Simulation summary

- lapieite (CuNiSbS3), hole-type charge carriers: r2SCAN with spin–orbit coupling (remark: The undoped crystal's own electrons and holes change the coefficient by 10 μV/K or more up to 10¹⁹ per cm³ at 600 K and up to 10²⁰ at 900 K, and the second set's often at heavier doping and lower temperature too. Those values hang on the gap, and on giving electrons and holes the same relaxation time. r2SCAN usually makes a gap too narrow) Seebeck coefficient α for a doping density of 1e+18/cm³ at 600 K 119 μV K⁻¹, Seebeck coefficient α for a doping density of 1e+19/cm³ at 600 K 441 μV K⁻¹, Seebeck coefficient α for a doping density of 1e+20/cm³ at 600 K 312 μV K⁻¹, Seebeck coefficient α for a doping density of 1e+21/cm³ at 600 K 138 μV K⁻¹
- barium nitridoborate (Ba3B2N4) (P212121, #19), hole-type charge carriers: HSE06 with spin–orbit coupling (remark: The holes are so heavy that they may hop rather than move in bands, which the calculation assumes) Seebeck coefficient α for a doping density of 1e+18/cm³ at 600 K 791 μV K⁻¹, Seebeck coefficient α for a doping density of 1e+19/cm³ at 600 K 593 μV K⁻¹, Seebeck coefficient α for a doping density of 1e+20/cm³ at 600 K 394 μV K⁻¹, Seebeck coefficient α for a doping density of 1e+21/cm³ at 600 K 193 μV K⁻¹
- antiperovskite Ca3SnO, hole-type charge carriers: r2SCAN with spin–orbit coupling (remark: The undoped crystal's own electrons and holes change the coefficient by 10 μV/K or more up to 10¹⁸ per cm³ at 300 K, up to 10¹⁹ at 600 K and up to 10¹⁹ at 900 K, and the second set's often at heavier doping and lower temperature too. Those values hang on the gap, and on giving electrons and holes the same relaxation time. r2SCAN usually makes a gap too narrow. HSE06 gives these bands a gap of 0.23 eV) Seebeck coefficient α for a doping density of 1e+18/cm³ at 600 K 5 μV K⁻¹, Seebeck coefficient α for a doping density of 1e+19/cm³ at 600 K 106 μV K⁻¹, Seebeck coefficient α for a doping density of 1e+20/cm³ at 600 K 89 μV K⁻¹
- Ba3 S5 Si1 (I4/mcm, #140), hole-type charge carriers: HSE06 with spin–orbit coupling Seebeck coefficient α for a doping density of 1e+18/cm³ at 600 K 607 μV K⁻¹, Seebeck coefficient α for a doping density of 1e+19/cm³ at 600 K 412 μV K⁻¹, Seebeck coefficient α for a doping density of 1e+20/cm³ at 600 K 233 μV K⁻¹, Seebeck coefficient α for a doping density of 1e+21/cm³ at 600 K 99 μV K⁻¹
- molybdenum trioxide (MoO3) (Cmcm, #63), hole-type charge carriers: HSE06 with spin–orbit coupling Seebeck coefficient α for a doping density of 1e+18/cm³ at 600 K 732 μV K⁻¹, Seebeck coefficient α for a doping density of 1e+19/cm³ at 600 K 534 μV K⁻¹, Seebeck coefficient α for a doping density of 1e+20/cm³ at 600 K 336 μV K⁻¹, Seebeck coefficient α for a doping density of 1e+21/cm³ at 600 K 140 μV K⁻¹
- Cl6 Rb3 Sc1 (Fm-3m, #225), electron carriers: HSE06 with spin–orbit coupling Seebeck coefficient α for a doping density of 1e+18/cm³ at 600 K -783 μV K⁻¹, Seebeck coefficient α for a doping density of 1e+19/cm³ at 600 K -585 μV K⁻¹, Seebeck coefficient α for a doping density of 1e+20/cm³ at 600 K -386 μV K⁻¹, Seebeck coefficient α for a doping density of 1e+21/cm³ at 600 K -186 μV K⁻¹
- NaBrO2·3H2O (P-1, #2), electron carriers: r2SCAN with spin–orbit coupling Seebeck coefficient α for a doping density of 1e+18/cm³ at 600 K -714 μV K⁻¹, Seebeck coefficient α for a doping density of 1e+19/cm³ at 600 K -516 μV K⁻¹, Seebeck coefficient α for a doping density of 1e+20/cm³ at 600 K -318 μV K⁻¹, Seebeck coefficient α for a doping density of 1e+21/cm³ at 600 K -130 μV K⁻¹
- Nb2 O10 Ti1 U1 (Fddd, #70), hole-type charge carriers: r2SCAN with spin–orbit coupling (remark: The holes are so heavy that they may hop rather than move in bands, which the calculation assumes) Seebeck coefficient α for a doping density of 1e+18/cm³ at 600 K 823 μV K⁻¹, Seebeck coefficient α for a doping density of 1e+19/cm³ at 600 K 625 μV K⁻¹, Seebeck coefficient α for a doping density of 1e+20/cm³ at 600 K 427 μV K⁻¹, Seebeck coefficient α for a doping density of 1e+21/cm³ at 600 K 231 μV K⁻¹
- As1 Bi1 O1 Sr4 (I4mm, #107), electron carriers: r2SCAN with spin–orbit coupling Seebeck coefficient α for a doping density of 1e+18/cm³ at 600 K -450 μV K⁻¹, Seebeck coefficient α for a doping density of 1e+19/cm³ at 600 K -258 μV K⁻¹, Seebeck coefficient α for a doping density of 1e+20/cm³ at 600 K -107 μV K⁻¹
- Ag4 P2 S7 (C2/c, #15), electron carriers: HSE06 with spin–orbit coupling Seebeck coefficient α for a doping density of 1e+18/cm³ at 600 K -599 μV K⁻¹, Seebeck coefficient α for a doping density of 1e+19/cm³ at 600 K -401 μV K⁻¹, Seebeck coefficient α for a doping density of 1e+20/cm³ at 600 K -212 μV K⁻¹
- CsAu3Se2 (P-3m1), holes: r2SCAN with spin–orbit coupling Seebeck coefficient α for a doping density of 1e+18/cm³ at 600 K 581 μV K⁻¹, Seebeck coefficient α for a doping density of 1e+19/cm³ at 600 K 385 μV K⁻¹, Seebeck coefficient α for a doping density of 1e+20/cm³ at 600 K 204 μV K⁻¹, Seebeck coefficient α for a doping density of 1e+21/cm³ at 600 K 72 μV K⁻¹
- CaZnPb (P63mc), electrons: HSE06 with spin–orbit coupling Seebeck coefficient α for a doping density of 1e+18/cm³ at 600 K -42 μV K⁻¹, Seebeck coefficient α for a doping density of 1e+19/cm³ at 600 K -43 μV K⁻¹, Seebeck coefficient α for a doping density of 1e+20/cm³ at 600 K -46 μV K⁻¹, Seebeck coefficient α for a doping density of 1e+21/cm³ at 600 K -46 μV K⁻¹
- yttrium niobate (YNbO4) (P2/c, #13), hole-type charge carriers: r2SCAN with spin–orbit coupling Seebeck coefficient α for a doping density of 1e+18/cm³ at 600 K 722 μV K⁻¹, Seebeck coefficient α for a doping density of 1e+19/cm³ at 600 K 524 μV K⁻¹, Seebeck coefficient α for a doping density of 1e+20/cm³ at 600 K 330 μV K⁻¹, Seebeck coefficient α for a doping density of 1e+21/cm³ at 600 K 172 μV K⁻¹
- Ge2 Mg1 O6 Sr1 (C2/c, #15), hole-type charge carriers: HSE06 with spin–orbit coupling (remark: The holes are so heavy that they may hop rather than move in bands, which the calculation assumes) Seebeck coefficient α for a doping density of 1e+18/cm³ at 600 K 818 μV K⁻¹, Seebeck coefficient α for a doping density of 1e+19/cm³ at 600 K 619 μV K⁻¹, Seebeck coefficient α for a doping density of 1e+20/cm³ at 600 K 421 μV K⁻¹, Seebeck coefficient α for a doping density of 1e+21/cm³ at 600 K 221 μV K⁻¹
- B1 strontium telluride, hole-type charge carriers: HSE06 with spin–orbit coupling Seebeck coefficient α for a doping density of 1e+18/cm³ at 600 K 549 μV K⁻¹, Seebeck coefficient α for a doping density of 1e+19/cm³ at 600 K 352 μV K⁻¹, Seebeck coefficient α for a doping density of 1e+20/cm³ at 600 K 168 μV K⁻¹, Seebeck coefficient α for a doping density of 1e+21/cm³ at 600 K 54 μV K⁻¹
- ordered Ga0.25Al0.75As (P-43m, #215), hole-type charge carriers: r2SCAN with spin–orbit coupling Seebeck coefficient α for a doping density of 1e+18/cm³ at 600 K 603 μV K⁻¹, Seebeck coefficient α for a doping density of 1e+19/cm³ at 600 K 406 μV K⁻¹, Seebeck coefficient α for a doping density of 1e+20/cm³ at 600 K 222 μV K⁻¹, Seebeck coefficient α for a doping density of 1e+21/cm³ at 600 K 92 μV K⁻¹
- Ti2ReB2 (P4/mbm), electrons: r2SCAN with spin–orbit coupling (remark: The undoped crystal's own electrons and holes change the coefficient by 10 μV/K or more up to 10²¹ per cm³ at 300 K, up to 10²¹ at 600 K and up to 10²¹ at 900 K, and the second set's often at heavier doping and lower temperature too. Those values, of which some even have their sign reversed, hang on the overlap, and on giving electrons and holes the same relaxation time. r2SCAN can close a real gap. HSE06 gives these bands no gap) Seebeck coefficient α for a doping density of 1e+18/cm³ at 600 K 6 μV K⁻¹, Seebeck coefficient α for a doping density of 1e+19/cm³ at 600 K 6 μV K⁻¹, Seebeck coefficient α for a doping density of 1e+20/cm³ at 600 K 6 μV K⁻¹, Seebeck coefficient α for a doping density of 1e+21/cm³ at 600 K 3 μV K⁻¹
- Cu1 In1 S3 Zr1 (Cmcm, #63), hole-type charge carriers: r2SCAN with spin–orbit coupling (remark: The undoped crystal's own electrons and holes change the coefficient by 10 μV/K or more up to 10¹⁸ per cm³ at 600 K and up to 10¹⁹ at 900 K, and the second set's often at heavier doping and lower temperature too. Those values hang on the gap, and on giving electrons and holes the same relaxation time. r2SCAN usually makes a gap too narrow. HSE06 gives these bands a gap of 1.14 eV) Seebeck coefficient α for a doping density of 1e+18/cm³ at 600 K 568 μV K⁻¹, Seebeck coefficient α for a doping density of 1e+19/cm³ at 600 K 391 μV K⁻¹, Seebeck coefficient α for a doping density of 1e+20/cm³ at 600 K 204 μV K⁻¹, Seebeck coefficient α for a doping density of 1e+21/cm³ at 600 K 78 μV K⁻¹
- Ag1 La1 O2 (P63/mmc, #194), electron carriers: HSE06 with spin–orbit coupling Seebeck coefficient α for a doping density of 1e+18/cm³ at 600 K -675 μV K⁻¹, Seebeck coefficient α for a doping density of 1e+19/cm³ at 600 K -477 μV K⁻¹, Seebeck coefficient α for a doping density of 1e+20/cm³ at 600 K -282 μV K⁻¹, Seebeck coefficient α for a doping density of 1e+21/cm³ at 600 K -110 μV K⁻¹
- Ag1 Al1 Cd2 Se4 (I-42m, #121), electron carriers: r2SCAN with spin–orbit coupling Seebeck coefficient α for a doping density of 1e+18/cm³ at 600 K -331 μV K⁻¹, Seebeck coefficient α for a doping density of 1e+19/cm³ at 600 K -152 μV K⁻¹, Seebeck coefficient α for a doping density of 1e+20/cm³ at 600 K -47 μV K⁻¹
- yttrium dititanate (Y2Ti2O7) (C2/m, #12), hole-type charge carriers: HSE06 with spin–orbit coupling Seebeck coefficient α for a doping density of 1e+18/cm³ at 600 K 760 μV K⁻¹, Seebeck coefficient α for a doping density of 1e+19/cm³ at 600 K 562 μV K⁻¹, Seebeck coefficient α for a doping density of 1e+20/cm³ at 600 K 367 μV K⁻¹, Seebeck coefficient α for a doping density of 1e+21/cm³ at 600 K 191 μV K⁻¹
- barium hydride chloride (BaHCl) (P4/nmm, #129), electron carriers: r2SCAN with spin–orbit coupling Seebeck coefficient α for a doping density of 1e+18/cm³ at 600 K -510 μV K⁻¹, Seebeck coefficient α for a doping density of 1e+19/cm³ at 600 K -314 μV K⁻¹, Seebeck coefficient α for a doping density of 1e+20/cm³ at 600 K -136 μV K⁻¹
- Ba4 O12 Ta2 W1 (R3m, #160), hole-type charge carriers: r2SCAN with spin–orbit coupling (remark: The holes are so heavy that they may hop rather than move in bands, which the calculation assumes) Seebeck coefficient α for a doping density of 1e+18/cm³ at 600 K 835 μV K⁻¹, Seebeck coefficient α for a doping density of 1e+19/cm³ at 600 K 637 μV K⁻¹, Seebeck coefficient α for a doping density of 1e+20/cm³ at 600 K 438 μV K⁻¹, Seebeck coefficient α for a doping density of 1e+21/cm³ at 600 K 238 μV K⁻¹
- Al2 As3 In1 (Cc, #9), hole-type charge carriers: r2SCAN with spin–orbit coupling Seebeck coefficient α for a doping density of 1e+18/cm³ at 600 K 603 μV K⁻¹, Seebeck coefficient α for a doping density of 1e+19/cm³ at 600 K 406 μV K⁻¹, Seebeck coefficient α for a doping density of 1e+20/cm³ at 600 K 223 μV K⁻¹, Seebeck coefficient α for a doping density of 1e+21/cm³ at 600 K 92 μV K⁻¹